Calculated properties

orthorhombic MoPdRh2 (space group No. 59) by DFT (r2SCAN) (remark: metallic, and in good metals electrons carry most of the heat) → bulk over shear modulus 2.58, longitudinal sound speed 5.89 km/s, transverse sound speed 2.98 km/s, mean sound speed 3.34 km/s, Debye temperature 410 K, minimum lattice thermal conductivity 1.1 W/(m K)
Y3SbP2 (space group P-3m1) by DFT (r2SCAN) → colour CIELAB (L*) 69, colour CIELAB (a*) -1, colour CIELAB (b*) 5, colour CIELAB (C*) 5
monoclinic Ag5Ca4Pd2 (space group No. 10) by DFT (r2SCAN) → nearest neighbours (Pd–Pd) 2.65 Å, nearest neighbours (Pd–Ag) 2.72 Å, nearest neighbours (Ag–Ag) 2.81 Å, nearest neighbours (Ca–Pd) 2.89 Å
BaGd2Te4 (space group Pnma), at 300 K by r2SCAN+rVV10 → median speed (heat carriers along the worst direction) 0.98 km/s, median lifetime (heat carriers along the worst direction) 16 ps